| compound | space group | method | unit cell volume [Å³] | number of formula units Z |
|---|---|---|---|---|
| WC (tungsten carbide) | P6₃mc | PET-MAD-S 1.6 (machine-learned potential) | 50.16 | 2 |